{"formula": "CaY2Ga9", "sg": "P4/mmm", "xc": "r²SCAN", "states at the Fermi level per eV per atom of its element (Ca 3d)": 0.39, "states at the Fermi level per eV per atom of its element (Y 4d)": 0.54, "states at the Fermi level per eV per atom of its element (Ga 4s)": 0.12, "states at the Fermi level per eV per atom of its element (Ga 4p)": 0.31}
{"formula": "Zr2Ti", "sg": "Pnma", "xc": "r²SCAN", "states at the Fermi level per eV per atom of its element (Zr 4d)": 0.84, "states at the Fermi level per eV per atom of its element (Ti 3d)": 0.87}
{"formula": "CuPSe2", "sg": "Pnma", "xc": "r²SCAN", "states at the Fermi level per eV per atom of its element (Cu 3d)": 0.39, "states at the Fermi level per eV per atom of its element (P 3p)": 0.15, "states at the Fermi level per eV per atom of its element (Se 4p)": 0.36}
{"formula": "Au2BiSb3", "sg": "R-3", "xc": "r2SCAN+rVV10", "states at the Fermi level per eV per atom of its element (Au 5d)": 0.14, "states at the Fermi level per eV per atom of its element (Bi 6s)": 0.037, "states at the Fermi level per eV per atom of its element (Bi 6p)": 0.42, "states at the Fermi level per eV per atom of its element (Sb 5s)": 0.060, "states at the Fermi level per eV per atom of its element (Sb 5p)": 0.43}
{"formula": "CoNi14Al", "sg": "Amm2", "xc": "r²SCAN", "states at the Fermi level per eV per atom of its element (Co 3d)": 1.11, "states at the Fermi level per eV per atom of its element (Ni 3d)": 1.05, "states at the Fermi level per eV per atom of its element (Al 3p)": 0.21}
{"formula": "SrZn6Si2", "sg": "P4/mmm", "xc": "r²SCAN", "states at the Fermi level per eV per atom of its element (Sr 4d)": 0.24, "states at the Fermi level per eV per atom of its element (Zn 3d)": 0.007, "states at the Fermi level per eV per atom of its element (Si 3p)": 0.21}
{"formula": "Nb5Mn4Fe", "sg": "P4/mmm", "xc": "r²SCAN", "states at the Fermi level per eV per atom of its element (Nb 4d)": 0.40, "states at the Fermi level per eV per atom of its element (Mn 3d)": 0.37, "states at the Fermi level per eV per atom of its element (Fe 3d)": 0.86}
{"formula": "Ba2GeN2", "sg": "Cmce", "xc": "r²SCAN", "states at the Fermi level per eV per atom of its element (Ba 5d)": 0.050, "states at the Fermi level per eV per atom of its element (Ge 4s)": 0.025, "states at the Fermi level per eV per atom of its element (Ge 4p)": 0.069, "states at the Fermi level per eV per atom of its element (N 2p)": 0.075}
{"formula": "CuNi3S8", "sg": "R-3", "xc": "r²SCAN", "states at the Fermi level per eV per atom of its element (Cu 3d)": 0.40, "states at the Fermi level per eV per atom of its element (Ni 3d)": 0.11, "states at the Fermi level per eV per atom of its element (S 3p)": 0.16}
{"formula": "Hf2IrAl3", "sg": "P63/mmc", "xc": "r²SCAN", "states at the Fermi level per eV per atom of its element (Hf 5d)": 0.95, "states at the Fermi level per eV per atom of its element (Ir 5d)": 0.64, "states at the Fermi level per eV per atom of its element (Al 3p)": 0.15}
{"formula": "MgHf3Zn4", "sg": "Pmmm", "xc": "r²SCAN", "states at the Fermi level per eV per atom of its element (Hf 5d)": 1.09, "states at the Fermi level per eV per atom of its element (Zn 3d)": 0.017}
{"formula": "LaPtSi", "sg": "I41md", "xc": "r²SCAN", "states at the Fermi level per eV per atom of its element (La 5d)": 0.65, "states at the Fermi level per eV per atom of its element (La 4f)": 0.092, "states at the Fermi level per eV per atom of its element (Pt 5d)": 0.29, "states at the Fermi level per eV per atom of its element (Si 3p)": 0.68}
{"formula": "WFe4Al", "sg": "F-43m", "xc": "r²SCAN", "states at the Fermi level per eV per atom of its element (W 5d)": 0.79, "states at the Fermi level per eV per atom of its element (Fe 3d)": 0.57, "states at the Fermi level per eV per atom of its element (Al 3p)": 0.28}
{"formula": "Y12Ni5Ga", "sg": "Immm", "xc": "r²SCAN", "states at the Fermi level per eV per atom of its element (Y 4d)": 0.90, "states at the Fermi level per eV per atom of its element (Ni 3d)": 0.37, "states at the Fermi level per eV per atom of its element (Ga 4s)": 0.013, "states at the Fermi level per eV per atom of its element (Ga 4p)": 0.56}
{"formula": "Ta6O13", "sg": "C2/m", "xc": "r²SCAN", "states at the Fermi level per eV per atom of its element (Ta 5d)": 0.83, "states at the Fermi level per eV per atom of its element (O 2p)": 0.059}
{"formula": "TiRhSi", "sg": "P-62m", "xc": "r²SCAN", "states at the Fermi level per eV per atom of its element (Ti 3d)": 1.20, "states at the Fermi level per eV per atom of its element (Rh 4d)": 0.68, "states at the Fermi level per eV per atom of its element (Si 3p)": 0.20}
{"formula": "Y4MgZnAl2", "sg": "R-3m", "xc": "r²SCAN", "states at the Fermi level per eV per atom of its element (Y 4d)": 0.93, "states at the Fermi level per eV per atom of its element (Zn 3d)": 0.016, "states at the Fermi level per eV per atom of its element (Al 3p)": 0.083}